DFT results

formula, space group, functional, unit cell volume (30 atoms) [Å³]
Y2Zr5N8, "C2/m, no. 12", r²SCAN, 400.8